Ca2 Cu1 O3 [Immm, orthorhombic] was studied in HSEsol, where its theoretical minimum direct band gap equals 3.60 eV.
Within hybrid DFT (HSE06), As1 Bi1 Cs2 Sr2 [P4mm, tetragonal] is found to have a theoretical minimum direct band gap of 1.53 eV, a theoretical band-gap energy (incl. SOC) of 1.12 eV and a theoretical direct gap Eg,dir with spin-orbit coupling included of 1.12 eV.
C24H16Cu2FeI4N8 [P-1, triclinic] was studied in hybrid DFT (HSE06), where its theoretical minimum direct band gap equals 3.15 eV, its theoretical band-gap energy (incl. SOC) equals 3.12 eV and its theoretical direct gap Eg,dir with spin-orbit coupling included equals 3.14 eV.
Within hybrid DFT (HSE06), Ge9 K4 O20 [I41/a, tetragonal] is found to have a theoretical minimum direct band gap of 5.19 eV and a theoretical band-gap energy (incl. SOC) of 5.17 eV.
Within hybrid DFT (HSE06), Ce1 La2 Na3 S6 [C2/m, monoclinic] is found to have a theoretical minimum direct band gap of 2.91 eV.
O24 Sc7 V9 [P1, triclinic] was studied in hybrid DFT (HSE06), where its theoretical minimum direct band gap equals 2.55 eV.
Bi1 Cs4 K2 P1 [P-6m2, hexagonal] was studied in hybrid DFT (HSE06), where its theoretical minimum direct band gap equals 0.74 eV, its theoretical band-gap energy (incl. SOC) equals 0.31 eV and its theoretical direct gap Eg,dir with spin-orbit coupling included equals 0.37 eV.
Within hybrid DFT (HSE06), Ag2 Ba1 Ge1 S3 Se1 [P1, triclinic] is found to have a theoretical minimum direct band gap of 1.54 eV and a theoretical band-gap energy (incl. SOC) of 1.45 eV.